Calculated properties

LDA predicts that ClLuO₄Sb₂ (P4/mmm) has a unit cell volume (Z = 1) of 115.4 Å³.
r2SCAN predicts that Ba₂MnO₇V₂ (P4̄2₁m) has a unit cell volume (24 atoms) of 400.8 Å³.
r2SCAN gives N₆TiZr₅ (P6̄m2) a unit cell volume of 140.0 Å³ and a number of formula units Z of 1.
r2SCAN+D3(BJ)-ATM gives β-AlGaO₃ (C2/m) a unit cell volume of 199.1 Å³ and a number of formula units Z of 4.
SevenNet-l3i5 (machine-learned potential) predicts that RbMgAuSe2 (P2/c) has a unit cell volume (Z = 2) of 300.2 Å³ and a volume per atom of 30.02 Å³.
r2SCAN predicts that CoRhSc₂ (Fm3̄m) has a unit cell volume (16 atoms) of 257.9 Å³ and a volume per atom of 16.12 Å³.
r2SCAN+rVV10 gives CoHO₂ (R3m) a unit cell volume (hexagonal axes) of 91.20 Å³ and a number of formula units Z of 3.
PBE+D3(BJ) predicts that BiLiS₂ (P4/mmm) has a unit cell volume of 83.90 Å³ and a number of formula units Z of 1.
r2SCAN gives Ca₃PdSn₃ (C2/m) a unit cell volume (Z = 4) of 757.4 Å³ and a volume per atom of 27.05 Å³.
PET-OMat-S (machine-learned potential) predicts that Ti5Al3N8 (C2/m) has a unit cell volume of 295.7 Å³ and a number of atoms in the cell of 32.
PBEsol gives 8H-SZn (P6₃mc) a unit cell volume (16 atoms) of 308.2 Å³ and a volume per atom of 19.26 Å³.
PBEsol gives TaNbP2O10 (Amm2) a unit cell volume (28 atoms) of 377.9 Å³ and a volume per atom of 13.49 Å³.
PBEsol predicts that AsB₅N₄ (I4̄) has a unit cell volume (Z = 2) of 143.8 Å³.
r2SCAN gives Al₂As₂Si₅ (P3m1) a unit cell volume of 384.1 Å³ and a number of formula units Z of 2.
PBEsol gives Rb₂S₆Tb₃Tl (C2/m) a unit cell volume (Z = 2) of 627.1 Å³.
PBEsol gives Cl₃KMg (Pm3̄m) a unit cell volume (Z = 1) of 120.8 Å³ and a volume per atom of 24.17 Å³.
PBEsol predicts that FeTe5 (C2/m) has a unit cell volume of 665.0 Å³, a number of atoms in the cell of 24 and a volume per atom of 27.71 Å³.
PBE predicts that B₂O₆PbSn (R3̄) has a unit cell volume (hexagonal axes) of 376.7 Å³, a number of atoms in the cell of 30 and a volume per atom of 12.56 Å³.
Stillinger-Weber (force field) gives Hg₄SeTe₄Zn (P1) a unit cell volume of 313.5 Å³ and a number of formula units Z of 1.
r2SCAN predicts that As₄Ga₅P (R3m) has a unit cell volume (hexagonal axes) of 666.7 Å³ and a number of formula units Z of 3.
PET-OMat-S (machine-learned potential) gives Co₃Ir₃Nb₂ (Fmmm) a unit cell volume of 441.5 Å³ and a number of atoms in the cell of 32.
MACE-MPA-0 (machine-learned potential) predicts that Co₂Ni₃Pt (P3m1) has a unit cell volume of 72.49 Å³ and a number of atoms in the cell of 6.
r2SCAN gives Ba₂Hf₃O₈ (C2/m) a unit cell volume of 426.4 Å³, a number of formula units Z of 2 and a volume per atom of 16.40 Å³.
PW91 predicts that B₃InSc₉Sn₂ (P3̄m1) has a unit cell volume (15 atoms) of 303.4 Å³.